Simulation summary

Task: estimate the HSE06 result for Zr8O2N3 in R-3m.
Answer: theoretical density 7.00 g cm⁻³ and E_hull (compound itself excluded from the hull) 119 meV atom⁻¹